DFT results

GGA-PBEsol gives Fe13Sn3 (space group Pm-3m) a unit cell volume of 200.7 Å³, a number of formula units Z of 1 and a volume per atom of 12.54 Å³.

r²SCAN predicts that Cs2TlBiF6 (space group I4/m) has a unit cell volume (20 atoms) of 460.2 Å³.

Stillinger-Weber (force field) predicts that Cd$_{5}$Hg$_{2}$S$_{4}$Se$_{3}$ (space group R3m, no. 160) has a unit cell volume (hexagonal axes) of 1097 Å³, a number of atoms in the cell of 42 and a volume per atom of 26.12 Å³.

r²SCAN gives ZnPb$_{3}$S$_{4}$ (space group P$\bar{4}$3m, no. 215) a unit cell volume of 247.9 Å³, a number of atoms in the cell of 8 and a volume per atom of 30.98 Å³.